Calculated properties

r2SCAN+U run on MgFeP₂O₇ in P1̄, no. 2 finished: V/N = 11 Å³/atom
r2SCAN+rVV10 run on Ni₂SbTe₂ in P6₃/mmc, no. 194 finished: electronic density of states at the Fermi level N(E_F) = 0.43 per eV per atom
r2SCAN meta-GGA run on Ag2AuZn8 in C2/m finished: ε_1 at 633 nm = -19, ε″(633 nm) = 27
r2SCAN meta-GGA run on Np₂SnF₁₁ in Ibam, no. 72, Mössbauer signal from 119Sn nuclei finished: Sn isomer shift δ (vs. CaSnO₃ or SnO₂) = -0.45 mm/s, tin quadrupole splitting Δ = -0.47 mm/s, V_zz at the Sn nucleus = 5.62 ×10²¹ V/m², asymmetry parameter of the electric field gradient at Sn = 0.02
r2SCAN+rVV10 with HSE06 band edges run on Al(110)/BaAgP(101̄2) interface, fit 3 (remark: this method failed a lab check: a barrier's change between two metals on one substrate) finished: Φ_Bn = 0.536 eV, Φ_Bp = 0.198 eV
r2SCAN meta-GGA run on CaLa₅Sn₃ in P6₃/mcm, no. 193 finished: 5d-projected electron count per La site in the occupied bands = 2.3, barycentre of the filled part of the La 5d band referenced to the Fermi energy = -1.57 eV, 4f-projected electron count per La site in the occupied bands = 0.1, barycentre of the filled part of the La 4f band referenced to the Fermi energy = -1.13 eV, 5s-projected electron count per Sn site in the occupied bands = 1.4, barycentre of the filled part of the Sn 5s band referenced to the Fermi energy = -7.16 eV
r2SCAN meta-GGA run on Hf₄CN₃ in Pm3̄m, no. 221 finished: ħω_p = 7.5 eV, rms Fermi velocity = 0.99 ×10⁶ m/s, ħω_ln = 27 meV, Allen–Dynes root-mean-square phonon frequency ω_2 = 41 meV, λ⟨(ħω)²⟩ = 1100 meV², λ-weighted median phonon energy = 20 meV
r2SCAN+rVV10 run on KRuCl6 in R-3 finished: V/N = 25 Å³/atom
HSE06+SOC run on Cs₂Se₃ in Cmc2₁, no. 36 finished: intrinsic a-axis conductivity per unit relaxation time (σ_a/τ) at T = 900 K = 0.0011 ×10¹⁸ per Ω m s, c-axis electrical conductivity per relaxation time σ/τ of the undoped material at 900 K = 0.00066 ×10¹⁸ per Ω m s
r2SCAN meta-GGA run on UVN₂ in Pnma, no. 62 finished: Pugh's ductility index (B/G) = 1.63, longitudinal sound velocity = 5.88 km s⁻¹, transverse acoustic velocity = 3.42 km s⁻¹, Debye sound velocity v_D = 3.80 km s⁻¹, Debye temp. = 500 K, minimum lattice thermal conductivity κ_min = 1.4 W/m-K
WC run on BaSr2As2 in P-3m1 finished: maximum zone-centre phonon frequency ω_max of the modelled cell = 159.9 cm⁻¹
PET-MAD-S 1.6 (machine-learned potential) run on ordered LaZn₀.₅Cd₀.₅Si in Imm2, no. 44, 1 + 1 superlattice finished: V/N = 24 Å³/atom
r2SCAN+U+rVV10 run on TlFe₂AuCl₈ in P1̄, no. 2 finished: E above hull = 71 meV atom⁻¹, theoretical density = 4.10 g/cm³, energy of formation including the spin-orbit interaction = -0.874 eV per atom
r2SCAN meta-GGA run on beta-CdP₂, (103) face, terminated by P over Cd finished: occupied surface-state energy referenced to the valence band top = 0.39 eV, lowest empty surface level below the bottom of the conduction band = 1.13 eV, mean in-plane tensile surface stress = 0.0 N/m
r2SCAN meta-GGA run on La₃Ir₂Cu₂Si₄ in Immm, no. 71 finished: single-crystal elastic constant C11 = 230 GPa, single-crystal elastic constant C12 = 82.3 GPa, single-crystal elastic constant C13 = 67.9 GPa, single-crystal elastic constant C22 = 200 GPa, single-crystal elastic constant C23 = 79.5 GPa, single-crystal elastic constant C33 = 196 GPa
r2SCAN+rVV10 with HSE06 band edges run on NbOF3 in Cmcm, S on F's site, site 8g at 0.22 0.29 0.25, in the growth that favours it most (remark: further charges may be stable) finished: defect formation energy at the valence band maximum (q = -1) = 5.70 eV